## Zr8Fe3Pt in C222
GGA-PBEsol results
cell volume V: 444.4 Å³
number of formula units Z: 2
volume per atom: 18.52 Å³

## GaInPAs in R3m, rhombohedral
GGA-PBEsol results
cell volume V (hexagonal axes, 12 atoms): 288.6 Å³
volume per atom: 24.05 Å³